DFT results

AlAsIn3P3 (P3m1) by GGA-PBEsol => cell volume V 197.9 Å³, number of atoms in the cell 8
Nb2Co8NiGa (P3m1) by GGA-PBEsol => cell volume V (12 atoms) 139.5 Å³